Calculated properties

Task: estimate the G0W0 from HSE06 result for BaS$_{5}$Sn$_{2}$ (Pccn, no. 56) (r2SCAN+rVV10 optimized structure).
Answer: theoretical band gap 2.94 eV
In the lab, BaS5Sn2 (orthorhombic) shows a band gap of 2.35 eV (single crystal, approximate value).

Task: estimate the r2SCAN + spin-orbit coupling result for electrons in the conduction band of Cu$_{2}$GeHgSe$_{3}$Te (Cm, no. 8) (remark: The undoped crystal's own electrons and holes change the coefficient by 10 μV/K or more up to 10¹⁹ per cm³ at 300 K, up to 10¹⁹ at 600 K and up to 10²⁰ at 900 K, and the second set's often at heavier doping and lower temperature too. Those values hang on the overlap, and on giving electrons and holes the same relaxation time. r2SCAN can close a real gap. HSE06 gives these bands a gap of 0.38 eV).
Answer: highest power factor over relaxation time (300 K) 2.7 ×10¹⁰ W/(m K² s), highest power factor over relaxation time (600 K) 10 ×10¹⁰ W/(m K² s) and highest power factor over relaxation time (900 K) 20 ×10¹⁰ W/(m K² s)

Task: estimate the r2SCAN meta-GGA result for Al$_{2}$GaP$_{3}$ (Cc, no. 9) (remark: signs depend on the cell's orientation).
Answer: Pockels coefficient (r23) -0.57 pm/V, Pockels coefficient (r13) -0.56 pm/V, Pockels coefficient (r31) -0.01 pm/V and Pockels coefficient (r53) 0.00 pm/V

Task: estimate the r2SCAN+U+rVV10 result for CrF$_{4}$H$_{4}$N (P4$_{2}$/mbc, no. 135).
Answer: magnetic moment 0.00 μB/atom

Q: What does r2SCAN+rVV10 give for mixed-valence perovskite AuCsI$_{3}$?
A: The vibrational free energy (50 K) is 9 meV/atom, the vibrational free energy (100 K) is -4 meV/atom, the vibrational free energy (200 K) is -46 meV/atom, the vibrational free energy (298 K) is -101 meV/atom, the vibrational free energy (600 K) is -312 meV/atom and the vibrational free energy (1000 K) is -652 meV/atom.

Task: estimate the r2SCAN+U result for CuMnFeO4 (P4122).
Answer: energy above hull 37 meV/atom and density 5.40 g/cm³

Q: What does r2SCAN meta-GGA give for Al$_{2}$C$_{2}$Th$_{3}$ (I4/mmm, no. 139)?
A: The states at the Fermi level per eV per atom of its element (Th 6d) is 0.33, the states at the Fermi level per eV per atom of its element (Th 5f) is 0.13, the states at the Fermi level per eV per atom of its element (Al 3p) is 0.15 and the states at the Fermi level per eV per atom of its element (C 2p) is 0.10.

Q: What does r2SCAN+rVV10 give for C$_{7}$H$_{11}$NO$_{7}$ (P2$_{1}$, no. 4)?
A: The bulk modulus is 20 GPa.

Task: estimate the r2SCAN+rVV10 with HSE06 band edges result for Al on Zn's site in Mg2HgZnSe4 (I-42m) (in the growth that favours it most).
Answer: formation energy with Fermi level in mid gap -0.29 eV

Q: What does HSE06 hybrid DFT give for Fe$_{3}$PdRh$_{2}$ (P4/mmm, no. 123)?
A: The theoretical band gap is 0.00 eV.

Q: What does r2SCAN meta-GGA give for Lu$_{2}$PbPd$_{2}$ (P4/mbm, no. 127) (remark: metallic, and in good metals electrons carry most of the heat)?
A: The bulk over shear modulus is 3.12, the longitudinal sound speed is 3.39 km/s, the transverse sound speed is 1.60 km/s, the mean sound speed is 1.81 km/s, the Debye temperature is 194 K and the minimum lattice thermal conductivity is 0.48 W/(m K).

Task: estimate the r2SCAN+rVV10 result for Se$_{3}$SrTe (Pnma, no. 62).
Answer: bulk over shear modulus 1.95, longitudinal sound speed 3.90 km/s, transverse sound speed 2.15 km/s, mean sound speed 2.40 km/s, Debye temperature 238 K and minimum lattice thermal conductivity 0.51 W/(m K)

Task: estimate the HSE06 hybrid DFT result for I$_{4}$MgNi (P2/m, no. 10).
Answer: theoretical layer band gap 2.66 eV

Task: estimate the r2SCAN meta-GGA result for AlGa$_{2}$P$_{3}$ (P3m1, no. 156) (constrained to the Ga$_{2}$AlAs$_{3}$ lattice) (remark: without LO-TO splitting).
Answer: highest zone-center phonon 415 cm-1

Task: estimate the r2SCAN meta-GGA result for TlPrMo2O8 (P4/nnc).
Answer: highest phonon frequency 937 cm-1, mean phonon frequency 345 cm-1, Debye temperature of the mean phonon frequency 662 K, widest phonon gap 389 cm-1, zero point energy 64.2 meV/atom and isochoric specific heat at 298 K 0.346 J/(g K)

Q: What does r2SCAN meta-GGA give for Co$_{3}$Mn (I4/mmm, no. 139)?
A: The mean Bader basin volume (Mn) is 10.6 Å³ and the mean Bader basin volume (Co) is 11.8 Å³.

Q: What does r2SCAN+rVV10 give for Cs$_{2}$Nd$_{2}$PaS$_{6}$ (C2/m, no. 12)?
A: The hole mass (along a) is 17 m_e and the hole mass (along b) is 24 m_e.

Q: What does r2SCAN meta-GGA give for the (100) surface of NbOTi$_{2}$ (Cmmm, no. 65)?
A: The surface energy is 2.11 J/m2.

Task: estimate the r2SCAN + spin-orbit coupling result for Cr$_{2}$Mn$_{7}$Zr$_{3}$ (R-3m, no. 166).
Answer: magnetic anisotropy constant -1.92 MJ/m³, magnetic anisotropy energy -0.26 meV per magnetic atom and spin magnetisation 0.40 T

Task: estimate the r2SCAN+rVV10 result for C$_{16}$H$_{16}$O$_{5}$ (P2$_{1}$, no. 4).
Answer: energy above hull 195 meV/atom, cohesive energy 5.02 eV/atom and density 1.48 g/cm³

Task: estimate the r2SCAN+rVV10 result for C$_{9}$H$_{12}$O$_{8}$Zn (P-1, no. 2).
Answer: elastic constant (C44) 21.2 GPa, elastic constant (C55) 9.3 GPa, elastic constant (C66) 9.3 GPa, elastic constant (C14) 2.8 GPa, elastic constant (C15) -2.8 GPa and elastic constant (C16) -0.8 GPa

Task: estimate the r2SCAN+rVV10 result for Gd$_{2}$Cl$_{3}$ (gadolinium sesquichloride) (C2/m, no. 12) (evaluated at temperature T = 600 K).
Answer: median speed (heat carriers along the worst direction) 1.1 km/s and median lifetime (heat carriers along the worst direction) 10 ps

Q: What does r2SCAN meta-GGA give for the 119Sn Mössbauer parameters of Ca$_{5}$N$_{2}$Sn$_{3}$Sr$_{2}$ (Cmmm, no. 65)?
A: The mean isomer shift against CaSnO3 or SnO2 is 1.96 mm/s.

Q: What does PET-OMAD-S (machine-learned potential) give for Al$_{2}$BGaSb$_{4}$ (Pm, no. 6)?
A: The elastic Debye temperature is 281.4 K.

Q: What does r2SCAN meta-GGA give for SrBr$_{2}$·H$_{2}$O (Pnma, no. 62)?
A: The highest polar longitudinal frequency is 3698 cm-1.

Task: estimate the HSE06 hybrid DFT result for C18H20N8NiO2 (P-1).
Answer: theoretical band gap 3.60 eV

Q: What does r2SCAN meta-GGA give for K$_{3}$O$_{3}$Sb (P2$_{1}$3, no. 198)?
A: The rms displacement along one axis at 298 K (K) is 0.145 Å, the rms displacement along one axis at 298 K (Sb) is 0.122 Å and the rms displacement along one axis at 298 K (O) is 0.149 Å.

Task: estimate the r2SCAN meta-GGA result for CrMn$_{2}$NSb (P4/mmm, no. 123).
Answer: electrons per atom (filled shells, Sb 5p) 4.1, band centre from the Fermi level (filled shells, Sb 5p) -3.95 eV, electrons per atom (filled shells, N 2p) 4.4 and band centre from the Fermi level (filled shells, N 2p) -5.39 eV

Q: What does r2SCAN meta-GGA give for N$_{6}$Sc$_{2}$TaZr$_{3}$ (C2/m, no. 12)?
A: The resistivity times mean free path along worst axis is 15.6 ×10⁻¹⁶ Ω m².

Task: estimate the r2SCAN+rVV10 and r2SCAN result for Mg$_{4}$SSe$_{2}$Te (P-4m2, no. 115) (remark: signs depend on the cell's orientation).
Answer: piezoelectric stress coefficient (e15) 0.23 C/m² and piezoelectric stress coefficient (e31) 0.27 C/m²

Task: estimate the HSE06 hybrid DFT result for Rh2O3(II)-type diindium trioxide ((010) biaxial strain, ε = -1.5%).
Answer: lowest optical phonon at the zone centre (negative if imaginary) 100.2 cm⁻¹

Task: estimate the HSE06 hybrid DFT result for a random alloy of Sc0.369Y0.631N (Fm-3m).
Answer: theoretical band gap 1.06 eV